Ba1 O4 Pb2 Sr1 (P4/mmm)
functional: LDA
unit cell volume: 140.6 Å³
number of atoms in the cell: 8
volume per atom: 17.57 Å³

Al1 Ni1 Y1 (P-62m)
functional: r²SCAN
unit cell volume (9 atoms): 162.5 Å³